Calculated properties

[PBEsol] AgCuCdSiSe4 (space group I-4): conventional cell volume (16 atoms) = 374.9 Å³
[r²SCAN] inverse perovskite Sr₃SnO: volume of the unit cell (5 atoms) = 136.3 Å³, volume per atom = 27.26 Å³
[r²SCAN] Y₂Pd₃PtIn₂ intermetallic (space group P3m1, #156): unit cell volume (8 atoms) = 161.6 Å³
[SevenNet-l3i5 (machine-learned potential)] NiO (space group P42/mmc): unit-cell volume (4 atoms) = 45.68 Å³, volume per atom = 11.42 Å³
[PBE] Th2S3-type Ti₂O₃: unit cell volume = 185.6 Å³, number of atoms in the cell = 20, volume per atom = 9.280 Å³
[r²SCAN] La₂AlSi₂ (lanthanum aluminum silicide) (space group Immm, #71): unit cell volume = 235.9 Å³, number of atoms in the cell = 10
[PET-OMat-S (machine-learned potential)] Ta2Ru2VN5 (space group P-6m2): unit cell volume = 103.1 Å³, number of atoms in the cell = 10
[r²SCAN+rVV10] TiCu₃P₂ (titanium copper phosphide) (space group P2₁/c, #14): cell volume = 985.7 Å³, number of atoms in the cell = 72
[AM05] TiW intermetallic (space group P4/mmm, #123): volume of the unit cell = 32.10 Å³, number of atoms in the cell = 2, volume per atom = 16.05 Å³
[MS2] SrSeO4 (space group P21/c): volume of the unit cell (24 atoms) = 351.4 Å³
[r²SCAN] Pr₃RuSi₃ (praseodymium ruthenium silicide) (space group C2/m, #12): conventional cell volume = 640.4 Å³, number of atoms in the cell = 28
[PBEsol] CoCuAs (space group F-43m): cell volume (12 atoms) = 162.8 Å³, volume per atom = 13.57 Å³